{"formula": "monoclinic SrP3", "sg": "C2/m", "case": "free carriers (electrons)", "xc": "HSE06 + SOC", "maximum S²σ/τ at room temperature for abs(S) ≥ 100 μV/K [×10¹⁰ W/(m K² s)]": 7.4}
{"formula": "double perovskite NbScBa2O6", "case": "free carriers (electrons)", "xc": "r²SCAN + SOC", "maximum power factor per unit relaxation time (PF/τ) at room temperature [×10¹⁰ W/(m K² s)]": 31, "maximum power factor per unit relaxation time (PF/τ) at 600 K [×10¹⁰ W/(m K² s)]": 71, "maximum power factor per unit relaxation time (PF/τ) at 900 K [×10¹⁰ W/(m K² s)]": 110}
{"formula": "Li4Ba3Sn8", "sg": "C2/m", "case": "electrons", "xc": "r²SCAN + SOC", "remark": "The undoped crystal's own electrons and holes change the coefficient by 10 μV/K or more up to 10²⁰ per cm³ at 300 K, up to 10²¹ at 600 K and up to 10²¹ at 900 K, and the second set's often at heavier doping and lower temperature too. Those values hang on the overlap, and on giving electrons and holes the same relaxation time. r2SCAN can close a real gap. HSE06 gives these bands no gap", "maximum power factor per unit relaxation time (PF/τ) at room temperature [×10¹⁰ W/(m K² s)]": 7.2, "maximum power factor per unit relaxation time (PF/τ) at 600 K [×10¹⁰ W/(m K² s)]": 12, "maximum power factor per unit relaxation time (PF/τ) at 900 K [×10¹⁰ W/(m K² s)]": 14}
{"formula": "Ba5Se4S", "sg": "Immm", "case": "holes", "xc": "r²SCAN + SOC", "maximum S²σ/τ at room temperature for abs(S) ≥ 100 μV/K [×10¹⁰ W/(m K² s)]": 11}
{"formula": "double perovskite WCa3O6", "case": "holes", "xc": "r²SCAN + SOC", "remark": "The holes are so heavy that they may hop rather than move in bands, which the calculation assumes", "maximum power factor per unit relaxation time (PF/τ) at room temperature [×10¹⁰ W/(m K² s)]": 16, "maximum power factor per unit relaxation time (PF/τ) at 600 K [×10¹⁰ W/(m K² s)]": 18, "maximum power factor per unit relaxation time (PF/τ) at 900 K [×10¹⁰ W/(m K² s)]": 17}
{"formula": "monoclinic ZrK2Ge2O7", "sg": "C2/c", "case": "free carriers (electrons)", "xc": "r²SCAN + SOC", "maximum power factor per unit relaxation time (PF/τ) at room temperature [×10¹⁰ W/(m K² s)]": 5.0, "maximum power factor per unit relaxation time (PF/τ) at 600 K [×10¹⁰ W/(m K² s)]": 11, "maximum power factor per unit relaxation time (PF/τ) at 900 K [×10¹⁰ W/(m K² s)]": 18}
{"formula": "monoclinic ZnMgSe2", "sg": "Cm", "case": "holes", "xc": "r²SCAN + SOC", "maximum power factor per unit relaxation time (PF/τ) at room temperature [×10¹⁰ W/(m K² s)]": 8.4, "maximum power factor per unit relaxation time (PF/τ) at 600 K [×10¹⁰ W/(m K² s)]": 24, "maximum power factor per unit relaxation time (PF/τ) at 900 K [×10¹⁰ W/(m K² s)]": 44}
{"formula": "monazite-type CrSrO4", "case": "holes", "xc": "r²SCAN + SOC", "remark": "The holes are so heavy that they may hop rather than move in bands, which the calculation assumes", "maximum power factor per unit relaxation time (PF/τ) at room temperature [×10¹⁰ W/(m K² s)]": 7.1, "maximum power factor per unit relaxation time (PF/τ) at 600 K [×10¹⁰ W/(m K² s)]": 8.7, "maximum power factor per unit relaxation time (PF/τ) at 900 K [×10¹⁰ W/(m K² s)]": 9.0}
{"formula": "monoclinic RuBiTe", "sg": "P2_1/c", "case": "free carriers (electrons)", "xc": "r²SCAN + SOC", "remark": "The undoped crystal's own electrons and holes change the coefficient by 10 μV/K or more up to 10¹⁹ per cm³ at 600 K and up to 10²⁰ at 900 K, and the second set's often at heavier doping and lower temperature too. Those values hang on the gap, and on giving electrons and holes the same relaxation time. r2SCAN usually makes a gap too narrow. HSE06 gives these bands a gap of 0.76 eV", "maximum power factor per unit relaxation time (PF/τ) at room temperature [×10¹⁰ W/(m K² s)]": 11, "maximum power factor per unit relaxation time (PF/τ) at 600 K [×10¹⁰ W/(m K² s)]": 31, "maximum power factor per unit relaxation time (PF/τ) at 900 K [×10¹⁰ W/(m K² s)]": 50}
{"formula": "tetragonal SnIn2CdAs4", "sg": "I-42m", "case": "holes", "xc": "r²SCAN + SOC", "remark": "The undoped crystal's own electrons and holes change the coefficient by 10 μV/K or more up to 10¹⁹ per cm³ at 300 K, up to 10¹⁹ at 600 K and up to 10²⁰ at 900 K, and the second set's often at heavier doping and lower temperature too. Those values, of which some even have their sign reversed, hang on the gap, and on giving electrons and holes the same relaxation time. r2SCAN usually makes a gap too narrow. HSE06 gives these bands a gap of 0.30 eV", "maximum power factor per unit relaxation time (PF/τ) at room temperature [×10¹⁰ W/(m K² s)]": 8.3, "maximum power factor per unit relaxation time (PF/τ) at 600 K [×10¹⁰ W/(m K² s)]": 29, "maximum power factor per unit relaxation time (PF/τ) at 900 K [×10¹⁰ W/(m K² s)]": 55}
{"formula": "cubic GaMg2Li", "sg": "Fm-3m", "case": "holes", "xc": "r²SCAN + SOC", "remark": "The undoped crystal's own electrons and holes change the coefficient by 10 μV/K or more up to 10²¹ per cm³ at 300 K, up to 10²¹ at 600 K and up to 10²¹ at 900 K, and the second set's often at heavier doping and lower temperature too. Those values, of which some even have their sign reversed, hang on the overlap, and on giving electrons and holes the same relaxation time. r2SCAN can close a real gap. HSE06 gives these bands no gap", "maximum power factor per unit relaxation time (PF/τ) at room temperature [×10¹⁰ W/(m K² s)]": 0.20, "maximum power factor per unit relaxation time (PF/τ) at 600 K [×10¹⁰ W/(m K² s)]": 0.88, "maximum power factor per unit relaxation time (PF/τ) at 900 K [×10¹⁰ W/(m K² s)]": 2.2}
{"formula": "tetragonal MgAs4", "sg": "P4_12_12", "case": "holes", "xc": "HSE06 + SOC", "maximum power factor per unit relaxation time (PF/τ) at room temperature [×10¹⁰ W/(m K² s)]": 16, "maximum power factor per unit relaxation time (PF/τ) at 600 K [×10¹⁰ W/(m K² s)]": 32, "maximum power factor per unit relaxation time (PF/τ) at 900 K [×10¹⁰ W/(m K² s)]": 41}
{"formula": "triclinic ZrCaGeO5", "sg": "P-1", "case": "free carriers (electrons)", "xc": "r²SCAN + SOC", "maximum power factor per unit relaxation time (PF/τ) at room temperature [×10¹⁰ W/(m K² s)]": 3.1, "maximum power factor per unit relaxation time (PF/τ) at 600 K [×10¹⁰ W/(m K² s)]": 8.1, "maximum power factor per unit relaxation time (PF/τ) at 900 K [×10¹⁰ W/(m K² s)]": 14}
{"formula": "monoclinic PdK2F4", "sg": "C2/m", "case": "holes", "xc": "HSE06 + SOC", "remark": "The holes are so heavy that they may hop rather than move in bands, which the calculation assumes", "maximum power factor per unit relaxation time (PF/τ) at room temperature [×10¹⁰ W/(m K² s)]": 5.7, "maximum power factor per unit relaxation time (PF/τ) at 600 K [×10¹⁰ W/(m K² s)]": 4.0, "maximum power factor per unit relaxation time (PF/τ) at 900 K [×10¹⁰ W/(m K² s)]": 3.0}
{"formula": "beta-LiAl", "sg": "Fd-3m", "case": "electrons", "xc": "r²SCAN + SOC", "remark": "The undoped crystal's own electrons and holes change the coefficient by 10 μV/K or more up to 10²¹ per cm³ at 300 K, up to 10²¹ at 600 K and up to 10²¹ at 900 K, and the second set's often at heavier doping and lower temperature too. Those values hang on the overlap, and on giving electrons and holes the same relaxation time. r2SCAN can close a real gap. HSE06 gives these bands no gap", "maximum power factor per unit relaxation time (PF/τ) at room temperature [×10¹⁰ W/(m K² s)]": 10, "maximum power factor per unit relaxation time (PF/τ) at 600 K [×10¹⁰ W/(m K² s)]": 33, "maximum power factor per unit relaxation time (PF/τ) at 900 K [×10¹⁰ W/(m K² s)]": 59}
{"formula": "Nb2Ru3Si2", "sg": "R3m", "case": "holes", "xc": "HSE06 + SOC", "maximum S²σ/τ at room temperature for abs(S) ≥ 100 μV/K [×10¹⁰ W/(m K² s)]": 11}
{"formula": "cubic Cu3AsS4", "sg": "P-43m", "case": "holes", "xc": "r²SCAN + SOC", "remark": "The undoped crystal's own electrons and holes change the coefficient by 10 μV/K or more up to 10²¹ per cm³ at 300 K, up to 10²¹ at 600 K and up to 10²¹ at 900 K, and the second set's often at heavier doping and lower temperature too. Those values hang on the overlap, and on giving electrons and holes the same relaxation time. r2SCAN can close a real gap. HSE06 gives these bands no gap", "maximum power factor per unit relaxation time (PF/τ) at room temperature [×10¹⁰ W/(m K² s)]": 5.1, "maximum power factor per unit relaxation time (PF/τ) at 600 K [×10¹⁰ W/(m K² s)]": 17, "maximum power factor per unit relaxation time (PF/τ) at 900 K [×10¹⁰ W/(m K² s)]": 26}
{"formula": "SrCaZnSbP", "sg": "Cmc21", "case": "holes", "xc": "r²SCAN + SOC", "remark": "The undoped crystal's own electrons and holes change the coefficient by 10 μV/K or more up to 10¹⁸ per cm³ at 600 K and up to 10¹⁹ at 900 K, and the second set's often at heavier doping and lower temperature too. Those values hang on the gap, and on giving electrons and holes the same relaxation time. r2SCAN usually makes a gap too narrow. HSE06 gives these bands a gap of 0.61 eV", "maximum power factor per unit relaxation time (PF/τ) at room temperature [×10¹⁰ W/(m K² s)]": 2.9, "maximum power factor per unit relaxation time (PF/τ) at 600 K [×10¹⁰ W/(m K² s)]": 8.0, "maximum power factor per unit relaxation time (PF/τ) at 900 K [×10¹⁰ W/(m K² s)]": 14}
{"formula": "SrB2C2", "sg": "I4/mcm", "case": "holes", "xc": "r²SCAN + SOC", "remark": "The undoped crystal's own electrons and holes change the coefficient by 10 μV/K or more up to 10¹⁸ per cm³ at 600 K and up to 10¹⁹ at 900 K, and the second set's often at heavier doping and lower temperature too. Those values hang on the gap, and on giving electrons and holes the same relaxation time. r2SCAN usually makes a gap too narrow. HSE06 gives these bands a gap of 0.85 eV", "maximum power factor per unit relaxation time (PF/τ) at room temperature [×10¹⁰ W/(m K² s)]": 27, "maximum power factor per unit relaxation time (PF/τ) at 600 K [×10¹⁰ W/(m K² s)]": 88, "maximum power factor per unit relaxation time (PF/τ) at 900 K [×10¹⁰ W/(m K² s)]": 140}
{"formula": "tetragonal AlGaZnSe4", "sg": "I-4", "case": "holes", "xc": "r²SCAN + SOC", "maximum S²σ/τ at room temperature for abs(S) ≥ 100 μV/K [×10¹⁰ W/(m K² s)]": 10}
{"formula": "trigonal TaCoTe2", "sg": "P3m1", "case": "holes", "xc": "r²SCAN + SOC", "remark": "The undoped crystal's own electrons and holes change the coefficient by 10 μV/K or more up to 10¹⁹ per cm³ at 600 K and up to 10²⁰ at 900 K, and the second set's often at heavier doping and lower temperature too. Those values hang on the gap, and on giving electrons and holes the same relaxation time. r2SCAN usually makes a gap too narrow. HSE06 gives these bands a gap of 0.70 eV", "maximum power factor per unit relaxation time (PF/τ) at room temperature [×10¹⁰ W/(m K² s)]": 8.6, "maximum power factor per unit relaxation time (PF/τ) at 600 K [×10¹⁰ W/(m K² s)]": 21, "maximum power factor per unit relaxation time (PF/τ) at 900 K [×10¹⁰ W/(m K² s)]": 32}
{"formula": "Ta2Rh2InSb", "sg": "I-42d", "case": "electrons", "xc": "HSE06 + SOC", "maximum power factor per unit relaxation time (PF/τ) at room temperature [×10¹⁰ W/(m K² s)]": 7.5, "maximum power factor per unit relaxation time (PF/τ) at 600 K [×10¹⁰ W/(m K² s)]": 19, "maximum power factor per unit relaxation time (PF/τ) at 900 K [×10¹⁰ W/(m K² s)]": 33}
{"formula": "monoclinic Zn2Cd2Te3Se", "sg": "C2", "case": "holes", "xc": "r²SCAN + SOC", "maximum power factor per unit relaxation time (PF/τ) at room temperature [×10¹⁰ W/(m K² s)]": 5.6, "maximum power factor per unit relaxation time (PF/τ) at 600 K [×10¹⁰ W/(m K² s)]": 17, "maximum power factor per unit relaxation time (PF/τ) at 900 K [×10¹⁰ W/(m K² s)]": 32}
{"formula": "orthorhombic ZrAgF5", "sg": "Immm", "case": "holes", "xc": "HSE06 + SOC", "maximum power factor per unit relaxation time (PF/τ) at room temperature [×10¹⁰ W/(m K² s)]": 24, "maximum power factor per unit relaxation time (PF/τ) at 600 K [×10¹⁰ W/(m K² s)]": 30, "maximum power factor per unit relaxation time (PF/τ) at 900 K [×10¹⁰ W/(m K² s)]": 26}
{"formula": "CIPS (InCuP2S6)", "sg": "Cc", "case": "free carriers (electrons)", "xc": "r²SCAN + SOC", "maximum S²σ/τ at room temperature for abs(S) ≥ 100 μV/K [×10¹⁰ W/(m K² s)]": 2.7}
{"formula": "tetragonal In2AuCuSe4", "sg": "I-42m", "case": "holes", "xc": "r²SCAN + SOC", "remark": "The undoped crystal's own electrons and holes change the coefficient by 10 μV/K or more up to 10¹⁹ per cm³ at 300 K, up to 10²⁰ at 600 K and up to 10²⁰ at 900 K, and the second set's often at heavier doping and lower temperature too. Those values, of which some even have their sign reversed, hang on the gap, and on giving electrons and holes the same relaxation time. r2SCAN usually makes a gap too narrow. HSE06 gives these bands a gap of 0.22 eV", "maximum power factor per unit relaxation time (PF/τ) at room temperature [×10¹⁰ W/(m K² s)]": 12, "maximum power factor per unit relaxation time (PF/τ) at 600 K [×10¹⁰ W/(m K² s)]": 37, "maximum power factor per unit relaxation time (PF/τ) at 900 K [×10¹⁰ W/(m K² s)]": 62}
{"formula": "kiddcreekite WSnCu6S8", "case": "free carriers (electrons)", "xc": "HSE06 + SOC", "maximum power factor per unit relaxation time (PF/τ) at room temperature [×10¹⁰ W/(m K² s)]": 7.0, "maximum power factor per unit relaxation time (PF/τ) at 600 K [×10¹⁰ W/(m K² s)]": 11, "maximum power factor per unit relaxation time (PF/τ) at 900 K [×10¹⁰ W/(m K² s)]": 16}
{"formula": "hexagonal CuAgY2O4", "sg": "P-6m2", "case": "holes", "xc": "HSE06 + SOC", "maximum power factor per unit relaxation time (PF/τ) at room temperature [×10¹⁰ W/(m K² s)]": 14, "maximum power factor per unit relaxation time (PF/τ) at 600 K [×10¹⁰ W/(m K² s)]": 33, "maximum power factor per unit relaxation time (PF/τ) at 900 K [×10¹⁰ W/(m K² s)]": 47}
{"formula": "monoclinic SnGeP2O8", "sg": "C2/m", "case": "holes", "xc": "HSE06 + SOC", "maximum power factor per unit relaxation time (PF/τ) at room temperature [×10¹⁰ W/(m K² s)]": 16, "maximum power factor per unit relaxation time (PF/τ) at 600 K [×10¹⁰ W/(m K² s)]": 29, "maximum power factor per unit relaxation time (PF/τ) at 900 K [×10¹⁰ W/(m K² s)]": 35}
{"formula": "monoclinic Ag(C4H4N2)(NO2)", "sg": "C2/c", "case": "free carriers (electrons)", "xc": "HSE06 + SOC", "maximum power factor per unit relaxation time (PF/τ) at room temperature [×10¹⁰ W/(m K² s)]": 6.3, "maximum power factor per unit relaxation time (PF/τ) at 600 K [×10¹⁰ W/(m K² s)]": 15, "maximum power factor per unit relaxation time (PF/τ) at 900 K [×10¹⁰ W/(m K² s)]": 20}
{"formula": "α-Zn3P2O8", "sg": "C2/c", "case": "holes", "xc": "r²SCAN + SOC", "maximum power factor per unit relaxation time (PF/τ) at room temperature [×10¹⁰ W/(m K² s)]": 6.8, "maximum power factor per unit relaxation time (PF/τ) at 600 K [×10¹⁰ W/(m K² s)]": 12, "maximum power factor per unit relaxation time (PF/τ) at 900 K [×10¹⁰ W/(m K² s)]": 15}
{"formula": "tetragonal BeLiP", "sg": "P4/nmm", "case": "holes", "xc": "r²SCAN + SOC", "maximum power factor per unit relaxation time (PF/τ) at room temperature [×10¹⁰ W/(m K² s)]": 23, "maximum power factor per unit relaxation time (PF/τ) at 600 K [×10¹⁰ W/(m K² s)]": 52, "maximum power factor per unit relaxation time (PF/τ) at 900 K [×10¹⁰ W/(m K² s)]": 86}